{"formula": "AgMgGaSe3", "sg": "Cm, monoclinic", "xc": "r2SCAN+rVV10", "elastic shear modulus [GPa]": 15.2, "Young's modulus [GPa]": 41.8, "Poisson's ratio ν": 0.38, "ρ_calc [g/cm^3]": 4.84, "hydrostatic bulk modulus [GPa]": 55.5, "universal anisotropy": 1.8}
{"formula": "C8H24FeN2Se10Sn4", "sg": "I-4, tetragonal", "xc": "r2SCAN+rVV10", "average QTAIM charge of N [e]": -1.06, "average QTAIM charge of H [e]": 0.08, "average QTAIM charge of Fe [e]": 0.97, "average QTAIM charge of Sn [e]": 1.25, "average QTAIM charge of C [e]": 0.23, "average QTAIM charge of Se [e]": -0.75}
{"formula": "chalcopyrite copper gallium telluride", "case": "gallium-on-tellurium antisite defect", "xc": "r2SCAN+rVV10 with HSE06 band edges", "(−2/−1) charge transition level above the VBM [eV]": 1.20, "(−2/−1) charge transition level below the CBM [eV]": 0.20}
{"formula": "Tl2CdGeTe4", "sg": "I-42m, tetragonal", "xc": "r2SCAN+rVV10", "elastic shear modulus [GPa]": 13.5, "Young's modulus [GPa]": 34.7, "Poisson's ratio ν": 0.29, "ρ_calc [g/cm^3]": 7.24, "hydrostatic bulk modulus [GPa]": 26.9, "universal anisotropy": 0.29}
{"formula": "Ti6Ir5Ga", "sg": "C2/m, monoclinic", "xc": "r²SCAN", "elastic constant C11 [GPa]": 344, "elastic constant C12 [GPa]": 137, "elastic constant C13 [GPa]": 159, "elastic constant C22 [GPa]": 356, "elastic constant C23 [GPa]": 154, "elastic constant C33 [GPa]": 350}
{"formula": "KAg2YCl6", "sg": "R3, rhombohedral", "xc": "r2SCAN+rVV10", "computed min. direct gap [eV]": 3.06}
{"formula": "AgAuO2", "sg": "C2/m, monoclinic", "xc": "r2SCAN+rVV10", "conduction-band density-of-states effective mass [m_e]": 3.2, "effective density of states in the conduction band at 300 K [per cm³]": 1.5e+20, "energy separation between the two lowest conduction bands [eV]": 0.79, "hole effective mass mh* [m_e]": 1.0, "density of states effective mass of holes [m_e]": 1.8, "valence-band effective DOS at 300 K [per cm³]": 6.2e+19}
{"formula": "KCdPuCl6", "sg": "P-31c", "xc": "r2SCAN+U", "formation energy [eV per atom]": -2.04}
{"formula": "In3AlAs4", "sg": "P-43m", "case": "Cr on In's site, in the growth that favours it most", "xc": "r2SCAN+rVV10 with HSE06 band edges", "formation energy ΔEf with the Fermi level at the center of the bandgap [eV]": 1.46}
{"formula": "V2Fe3Rh3", "sg": "Pmmm", "xc": "r²SCAN", "formation energy [eV per atom]": -0.26}
{"formula": "stillwellite-type PrGeBO5", "sg": "P31", "case": "at 600 K", "xc": "r²SCAN", "a-axis lattice thermal conductivity [W/m-K]": 1.8, "lattice contribution to the b-axis thermal conductivity [W/m-K]": 1.8, "κ_lat (c axis) [W/m-K]": 3.3}
{"formula": "Hf2CuAg3", "sg": "P4mm", "xc": "r²SCAN", "plasma frequency ωp [eV]": 3.47, "square root of the mean-square Fermi velocity [×10⁵ m/s]": 5.24, "electrical resistivity times electron MFP [×10⁻¹⁶ Ω m²]": 22.1, "minimum plasma frequency [eV]": 2.84, "largest principal plasma frequency [eV]": 3.74, "resistivity–mean free path product along the best axis [×10⁻¹⁶ Ω m²]": 19.1}